DFT results

r2SCAN run on Ru₅V₄Ti (space group P4/mmm) finished: enthalpy of formation = -0.40 eV/atom
r2SCAN with HSE06 band edges run on YAs/ZnTe(001) (remark: this method failed a lab check: a barrier's change between two contacts on one III–V crystal; this method failed a lab check: a barrier's change between two nitrides or other such compounds on Si or Ge) finished: n-SBH = 0.97 eV, p-SBH = 0.99 eV
r2SCAN's bands fitted to HSE06's (without spin-orbit coupling) run on stannite CuZn2GaSe4 (space group I-42m), temperature: 600, bands: hse06, carriers: holes, doping: 19 finished: HSE06 band gap of the band structure used = 1.80 eV
Boltzmann equation in r2SCAN run on GaCdON (space group Pmc2₁) (remark: without scattering by electrons) finished: ratio of maximum to minimum directional lattice thermal conductivity at 300 K from the Boltzmann transport equation with the r2SCAN functional = 1.89, minimum principal component of κph(300 K) from the BTE at the r²SCAN level = 12.25 W m-1 K-1, mean κ_lat at T = 300 K obtained by solving the phonon Boltzmann equation with r2SCAN force constants = 17.77 W m-1 K-1